DFT-PBEsol gives cubic In3BP4 [P-43m] a unit cell volume (8 atoms) of 169.1 Å³.
r2SCAN+D4 predicts that orthorhombic GaYBa2Te5 [Cmc21] has a unit cell volume of 1287 Å³, a number of atoms in the cell of 36 and a volume per atom of 35.74 Å³.
SevenNet-0 (machine-learned potential) predicts that cubic In3AlAs4 [P-43m] has a unit cell volume of 224.3 Å³ and a number of formula units Z of 1.
PET-OMat-S (machine-learned potential) gives orthorhombic Al3InAsSb3 [Amm2] a unit cell volume of 479.5 Å³ and a number of atoms in the cell of 16.
DFT-PBE predicts that trigonal GeHf2C2Sn [P3m1] has a unit cell volume (6 atoms) of 114.0 Å³.
DFT-r2SCAN gives GaAlNSb [P3m1] a unit cell volume of 76.18 Å³ and a number of formula units Z of 1.
DFT-PBEsol gives tetragonal Cu2RhPt [I-4m2] a unit cell volume (8 atoms) of 103.8 Å³ and a volume per atom of 12.97 Å³.
DFT-r2SCAN gives monoclinic Zn11RhLa [C2/m] a unit cell volume (26 atoms) of 409.2 Å³.
DFT-r2SCAN gives tetragonal Ga2Zn2Y [I4/mmm] a unit cell volume of 179.1 Å³ and a number of formula units Z of 2.
DFT-r2SCAN gives tetragonal Pt3OsSc4 [P4/mmm] a unit cell volume of 138.6 Å³ and a number of atoms in the cell of 8.
DFT-r2SCAN gives tetragonal Al4Fe5Ta [P4/mmm] a unit cell volume of 127.7 Å³ and a number of formula units Z of 1.
r2SCAN+D4 gives CsCl-type mercury telluride a unit cell volume (2 atoms) of 53.46 Å³.
PBE0-1/3 predicts that CaIn2O4 [Cmcm] has a unit cell volume (Z = 4) of 349.1 Å³.
r2SCAN+rVV10 gives monoclinic SnGe3SeTe3 [Pm] a unit cell volume of 226.2 Å³ and a number of formula units Z of 1.
DFT-r2SCAN predicts that monoclinic Hf3Zr4N7 [C2/m] has a unit cell volume of 331.0 Å³, a number of formula units Z of 2 and a volume per atom of 11.82 Å³.
rSCAN gives monoclinic InScAl2N4 [P2/m] a unit cell volume (8 atoms) of 80.72 Å³ and a volume per atom of 10.09 Å³.